r2SCAN+rVV10 gives Ca3Ag2Zn2Sb4 (No. 164) a hull distance of 29 meV per atom, an atomisation energy per atom of 3.16 eV per atom, an electronic density of states at the Fermi level N(E_F) of 0.07 per eV per atom, a γ_band of 1.8 mJ/(mol K²), a D_calc of 5.66 g/cc and a formation energy with SOC of -0.661 eV per atom. r2SCAN, quasi-harmonic to first order, at constant pressure, with the electrons' part, if any predicts that CoTaO4 (No. 113) has a C_P (r²SCAN, T = 300 K) of 107.4 J/(mol K). DFT (r2SCAN) predicts that Cs2Tl3OsO6 (No. 12) has a hull distance of 44 meV per atom, an atomisation energy per atom of 3.89 eV per atom, an electronic density of states at the Fermi level N(E_F) of 0.24 per eV per atom, a γ_band of 6.7 mJ/(mol K²), a D_calc of 7.87 g/cc and a formation energy with SOC of -1.131 eV per atom. DFT (r2SCAN) gives MoGaB (No. 63) a hull distance of 43 meV per atom, an atomisation energy per atom of 5.20 eV per atom, an electronic density of states at the Fermi level N(E_F) of 0.23 per eV per atom, a γ_band of 1.62 mJ/(mol K²) and a D_calc of 8.42 g/cc. DFT (r2SCAN) gives Tb2Ti2O5S2 (No. 139) a constant-volume heat capacity (Cv, 50 K) of 35 J/(mol K), a constant-volume heat capacity (Cv, 100 K) of 100 J/(mol K), a constant-volume heat capacity (Cv, 200 K) of 185 J/(mol K), a constant-volume heat capacity (Cv, 298 K) of 222 J/(mol K), a constant-volume heat capacity (Cv, 600 K) of 258 J/(mol K) and a constant-volume heat capacity (Cv, 1000 K) of 268 J/(mol K). DFT (r2SCAN) gives IrSn2 (No. 225) a hull distance of 0.0 meV per atom, an atomisation energy per atom of 4.85 eV per atom, an electronic density of states at the Fermi level N(E_F) of 0.40 per eV per atom, a γ_band of 2.85 mJ/(mol K²), a D_calc of 11.06 g/cc and a formation energy with SOC of -0.284 eV per atom. PBEsol+DMFT at 600 K with a fixed double counting predicts that Mg3Co2 (No. 213) (double counting: fixed, bands: pbesol, kelvin: 600) has a minimum of the magnetic-ion character at the VBM and at the CBM (DMFT, 0 if gapless or if the gap is set by a wide band) of 0.00 % and an electronic heat capacity coefficient by DMFT of 38.0 mJ/(mol K²). DFT (r2SCAN) gives Cu3V2O8 (No. 14) a constant-volume heat capacity (Cv, 50 K) of 38 J/(mol K), a constant-volume heat capacity (Cv, 100 K) of 104 J/(mol K), a constant-volume heat capacity (Cv, 200 K) of 194 J/(mol K), a constant-volume heat capacity (Cv, 298 K) of 242 J/(mol K), a constant-volume heat capacity (Cv, 600 K) of 296 J/(mol K) and a constant-volume heat capacity (Cv, 1000 K) of 313 J/(mol K). PBEsol+DMFT gives Pt5NiGeSi2 (No. 119) a Sommerfeld constant of 6.876 mJ/(mol K²). DFT (r2SCAN) predicts that amorphous Cu64La23Al13 (remark: a learned potential made the glass) has a density of states N(E_F) of 0.52 per eV per atom and a bare Sommerfeld coefficient of 1.4 ×10⁻⁴ k_B/K per atom. r2SCAN+rVV10 predicts that AgTi3Te6 (No. 148) has a hull distance of 38 meV per atom, an atomisation energy per atom of 4.00 eV per atom, an electronic density of states at the Fermi level N(E_F) of 0.48 per eV per atom, a γ_band of 11.3 mJ/(mol K²), a D_calc of 6.36 g/cc and a formation energy with SOC of -0.704 eV per atom. PBEsol+DMFT gives a (100)-oriented LaRhPtAl2 surface (No. 129) (thickness t = 8.7 Å) a Sommerfeld constant of 9.220 mJ/(mol K²). r2SCAN+rVV10 gives La6Ge2AsTe3 (C2/m) a hull distance of 0.0 meV per atom, an atomisation energy per atom of 5.32 eV per atom, an electronic density of states at the Fermi level N(E_F) of 0.23 per eV per atom, a γ_band of 6.6 mJ/(mol K²), a D_calc of 6.18 g/cc and a formation energy with SOC of -1.645 eV per atom. PBEsol+DMFT predicts that NiAu (No. 129) (under an applied pressure of 4 GPa) has a Sommerfeld constant of 17.574 mJ/(mol K²). r2SCAN+rVV10 gives MnZrSe3 (No. 11) a constant-volume heat capacity (Cv, 50 K) of 44.0 J/(mol K), a constant-volume heat capacity (Cv, 100 K) of 87.5 J/(mol K), a constant-volume heat capacity (Cv, 200 K) of 113.0 J/(mol K), a constant-volume heat capacity (Cv, 298 K) of 119.5 J/(mol K), a constant-volume heat capacity (Cv, 600 K) of 123.5 J/(mol K) and a constant-volume heat capacity (Cv, 1000 K) of 124.0 J/(mol K). DFT (r2SCAN) gives CaTaSbO6 (No. 163) a vibrational entropy at 50 K of 13.5 J/(mol K), a vibrational entropy at 100 K of 45.0 J/(mol K), a vibrational entropy at 200 K of 112.5 J/(mol K), a vibrational entropy at 298 K of 171.9 J/(mol K), a vibrational entropy at 600 K of 305.1 J/(mol K) and a vibrational entropy at 1000 K of 413.1 J/(mol K).